Simulation summary

Q: What does r2SCAN+rVV10 with HSE06 band edges give for the cubic iridium triphosphide (100)/cubic germanium (100) heterojunction?
A: The valence-band offset (IrP3 minus Ge) is 0.639 eV and the conduction-band offset (IrP3 minus Ge) is 0.664 eV.

Q: What does r2SCAN+rVV10 give for PbSc2Te4 (Cmcm)?
A: The closest Sc–Te contact distance is 2.90 Å and the closest Pb–Te contact distance is 3.08 Å.

Q: What does SevenNet-0+D3(BJ) (machine-learned potential) give for HgIn4As4S (R3m) (on the lattice of HgIn4P4S)?
A: The lowest optical phonon frequency at Γ (imaginary shown as negative) is 12.45 1/cm.

Q: What does HSE06 hybrid DFT give for high-pressure (VO)2P2O7?
A: The calculated smallest direct gap is 3.60 eV.

Task: estimate the G0W0 from r2SCAN (with r2SCAN's spin-orbit coupling added) result for Li2PbO3 (C2/c).
Answer: calculated spin-orbit-corrected G0W0 minimum direct gap 2.76 eV and calculated G₀W₀+SOC gap difference E_g(direct) − E_g(fundamental) 0.20 eV

Q: What does r2SCAN+rVV10 give for orthorhombic Hf3AlN (010)/cubic barium sulfide (100)?
A: The shortest interatomic distance across the interface is 2.59 Å and the dipole potential step across the interface is 2.18 eV.

Task: estimate the r2SCAN+rVV10 shifted to the HSE06 gap result for C18H12O4S4 (P-1).
Answer: principal index of refraction at λ = 589 nm with vibration direction 25° from c 1.74, RI at 589 nm (vibration direction 24° from a) 2.06 and n(589 nm) at 47° from the b axis 2.41

Q: What does r2SCAN+rVV10 give for C10H10CuN6O6 (P-1)?
A: The number of electrons in occupied 3d states per Cu atom is 9.3, the band center ε_3d − E_VBM of occupied Cu states is -2.23 eV, the number of electrons in occupied 2p states per C atom is 2.6, the band center ε_2p − E_VBM of occupied C states is -5.30 eV, the number of electrons in occupied 2p states per O atom is 4.5 and the band center ε_2p − E_VBM of occupied O states is -3.84 eV.

Task: estimate the r2SCAN with HSE06 band edges result for Cr on the vanadium site (Cr_V) in TlVO(SO4)2 (P212121).
Answer: donor ionization energy (0/+1) 2.27 eV

Q: What does HISS+SOC give for Cd4Se3Te (R3m)?
A: The calculated minimum direct band gap is 0.929 eV.

Task: estimate the r2SCAN meta-GGA result for K2Sn2Si2O7 (P-3m1) (T/K = 300).
Answer: median heat-carrier MFP 20 nm, median speed of heat-carrying phonons 2.8 km/s and κ-weighted median phonon relaxation time 7.7 ps

Q: What does DFT (PBEsol) give for CuHfF6 (R-3)?
A: The magnetization M is 0.12 μB/atom.

Task: estimate the r2SCAN meta-GGA result for FeRhAl2 (P4/mmm).
Answer: unscreened free-carrier plasma energy ħω_p 2.97 eV, smallest principal Drude plasma energy ħω_p 2.77 eV, lowest plasmon frequency 19.50 eV, localized surface plasmon resonance quality factor −ε_1/ε_2 at 633 nm 0.14, solar absorptivity of the opaque material 46 % and fraction of daylight transmitted by a 10-nm-thick film 29 %

Q: What does r2SCAN+rVV10 give for a BaPt3Zn2(131) slab (Cmmm)?
A: The work function φ is 3.55 eV.

Task: estimate the MS-B86bl result for TaMnNi2 (I4/mmm).
Answer: ΔE_f -0.23 eV atom⁻¹

Q: What does r2SCAN meta-GGA give for PdSnP (P21/c)?
A: The Im ε_inter at ħω = 3 eV is 22 and the Im ε_inter at ħω = 5 eV is 7.4.

Q: What does r2SCAN meta-GGA give for NbNi4Ir (F-43m)?
A: The magnetization M is 0.29 μB/atom.

Q: What does DFT (PBEsol) give for CaAgNi4 (I-4m2)?
A: The calculated energy band gap is 0.00 eV.

Q: What does HSE06 hybrid DFT give for a native O interstitial (O_i) in SrSn(PO4)2 (C2/c)?
A: The (+1/+2) charge transition level above the VBM is 0.21 eV, the (+1/+2) charge transition level below the CBM is 5.61 eV, the (0/+1) charge transition level above the VBM is 1.63 eV, the donor ionization energy (0/+1) is 4.20 eV, the acceptor ionization energy (-1/0) is 3.54 eV and the (-1/0) charge transition level below the CBM is 2.29 eV.

Q: What does r2SCAN meta-GGA give for Mg5NbIr6 (Immm)?
A: The stiffness coefficient c44 is 112 GPa, the stiffness coefficient c55 is 67.1 GPa and the stiffness coefficient c66 is 108 GPa.

Q: What does r2SCAN meta-GGA give for a ZnO(110) slab (I4/m) (d_slab = 5.8 Å)?
A: The surface energy γ is 0.59 J/m2.

Q: What does r2SCAN meta-GGA give for SrMg2ReN4 (Pmn21)?
A: The largest magnetic moment from the spin density integrated over an atomic sphere is 0.34 Bohr magnetons and the relative energy of the lowest-lying non-altermagnetic spin structure (lowest altermagnet taken as zero) is -21 meV per magnetic atom.

Q: What does r2SCAN shifted to the HSE06 gap give for AgPbSF (P4/nmm)?
A: The index of refraction at 589 nm for light polarized perpendicular to the c-axis is 3.15 and the c-axis refractive index at 589 nm is 2.73.

Task: estimate the r2SCAN meta-GGA result for a CaMgAg5(100) slab (I-4m2) (d_slab = 3.5 Å) (remark: doubtful).
Answer: density of states within about 0.2 eV of the Fermi energy 0.330 states/eV per atom

Task: estimate the HSE06 hybrid DFT result for an O vacancy (V_O) in Ba2HfO4 (I4/mmm) (atomic position 4e: 0, 0, 0.16) (remark: further charges may be stable).
Answer: (+1/+2) charge transition level above the VBM 2.82 eV, (+1/+2) charge transition level below the CBM 2.04 eV, (0/+1) charge transition level above the VBM 4.06 eV and donor ionization energy (0/+1) 0.79 eV

Task: estimate the r2SCAN meta-GGA result for Y2CrS4 (Pca21).
Answer: B_0 75 GPa

Q: What does r2SCAN meta-GGA give for Ca2RuAl3 (P63/mmc)?
A: The Im ε_inter at ħω = 3 eV is 13 and the Im ε_inter at ħω = 5 eV is 5.0.

Task: estimate the r2SCAN meta-GGA result for tungsten disilicide on a silicon (001) substrate, with interfacial N.
Answer: interfacial energy γ 1.55 J/m2

Q: What does r2SCAN+SOC give for Na8GeP4 (Fd-3m)?
A: The r2SCAN band gap with spin-orbit coupling is 0.65 eV.

Q: What does r2SCAN meta-GGA give for Ag4SeS (P4mm) (remark: signs depend on the cell's orientation)?
A: The second-order non-linear optical coefficient d33 is 9.42 pm/V and the second-order non-linear optical coefficient d31 is 5.38 pm/V.

Q: What does r2SCAN with HSE06 band edges give for Al on Ge's site in Mg2GeSe4 (Pnma) (remark: further charges may be stable)?
A: The acceptor ionization energy (-1/0) is 0.48 eV and the (-1/0) charge transition level below the CBM is 1.94 eV.

Task: estimate the r2SCAN meta-GGA result for Sr2MgPt2 (Immm).
Answer: absorption cross section per unit volume of a small sphere in water from 400 to 700 nm 24 μm²/μm³ and absorption cross section per unit volume of a small sphere in water from 700 to 1350 nm 8.9 μm²/μm³